Simulation summary

- Si(111)–TiSi2 interface, with segregated Se: r2SCAN meta-GGA interface energy per unit area 1.16 J/m²
- rhombohedral B13C2: r2SCAN meta-GGA high-energy cut-off of the phonon spectrum 200 meV